Calculated properties

With PET-OMat-S (machine-learned potential), we obtain for hexagonal HfSiTi (space group P-62m) a softest optical mode frequency at q = 0 (negative if unstable) of 107.2 cm⁻¹.
With r2SCAN meta-GGA, we obtain for monoclinic CuO6Se2Zn (space group P21/c) a calculated energy gap of 1.26 eV.
Calculations on orthorhombic GeMnN2 (space group Pna21) (temp. 300 K) with r2SCAN meta-GGA yield a lattice thermal conductivity κ_L in the a direction of 44 W m⁻¹ K⁻¹, a lattice thermal conductivity along [010] of 38 W m⁻¹ K⁻¹ and a κ_L along c of 46 W m⁻¹ K⁻¹.
Calculations on a S self-interstitial (S_{i}) in triclinic GaPS3Se (space group P1) (in the growth environment that most promotes this defect) with r2SCAN with HSE06 band edges (remark: further charges may be stable) yield a formation energy (charge 0, Fermi level at VBM) of 1.32 eV.
Calculations on monoclinic P2Pr (space group P21/c) with r2SCAN meta-GGA yield an elastic stiffness constant C44 of 52.0 GPa, an elastic stiffness constant C55 of 58.5 GPa, an elastic stiffness constant C66 of 51.6 GPa, an elastic stiffness constant C15 of -2.8 GPa, an elastic stiffness constant C25 of -8.2 GPa and an elastic stiffness constant C35 of 13.6 GPa.
With r2SCAN+rVV10, we obtain for Ba4As2O(110) on top of Ba2Bi2O5(10-1) a separation work of 0.900 J/m2, a closest atomic contact across the interface of 2.56 Å and an interface dipole potential of 0.0965 eV.
With r2SCAN meta-GGA, we obtain for orthorhombic Al6GaRu5 (space group Immm) a reflectivity (450 nm) of 44 %, a reflectivity (550 nm) of 51 %, a reflectivity (633 nm) of 54 % and a reflectivity (650 nm) of 53 %.
With SevenNet-l3i5 (machine-learned potential), we obtain for rhombohedral Al3CoTa2 (space group R-3m) an elastic constant C44 of 76.46 GPa, a Voigt-Reuss-Hill Poisson ratio ν_VRH of 0.303, an aggregate compressional wave velocity V_P of 5.359 km s⁻¹, an aggregate shear-wave velocity V_S of 2.848 km s⁻¹ and a Debye characteristic temperature from elastic data of 386.7 K.